| Crystal | Space group | Functional | Conventional cell volume [Å³] | Number of formula units Z | Volume per atom [Å³] |
|---|---|---|---|---|---|
| NiPdZn10 | No. 44 | GGA-PBEsol | 319.7 | 2 | 13.32 |